Cr2RhC (R3m) / r2SCAN + SOC / Rh orbital moment for magnetization along the b axis 0.005 μ_B
monoclinic VPO<sub>4</sub>·H<sub>2</sub>O (C2/c, monoclinic) / r2SCAN + SOC / V orbital moment for magnetization along the b axis -0.031 μ_B